crystal	space group	theory	volume-normalized absorption cross section of a small nanosphere in water (400–700 nm) [μm²/μm³]	volume-normalized absorption cross section of a small nanosphere in water (700–1350 nm) [μm²/μm³]
tetragonal Er₅Au₂Sb	#140	DFT-r2SCAN	24	6.0
orthorhombic VWB₃	#63	DFT-r2SCAN	17	3.9
hexagonal Ta₂RhGa₃	#194	DFT-r2SCAN	13	4.8
orthorhombic La₂CuZn₅	#63	DFT-r2SCAN	20	4.5
tetragonal RuCu₃Zn₄	#123	DFT-r2SCAN	18	5.0
tetragonal LaNiPdSbAs	#129	DFT-r2SCAN	17	7.4
Ba2Ag3ZnSn4	P-4m2	DFT-r2SCAN	19	8.7
orthorhombic Ti₂MnRh₃	#65	DFT-r2SCAN	8.8	4.4
orthorhombic Pd₂Al	#62	DFT-r2SCAN	21	4.6
monoclinic Pt₃In₂Sn₂	#12	DFT-r2SCAN	17	5.3
orthorhombic Mg₂HfPd₃	#65	DFT-r2SCAN	26	4.6
trigonal BaLaCu₂Sb₂	#164	r2SCAN+rVV10	15	1.8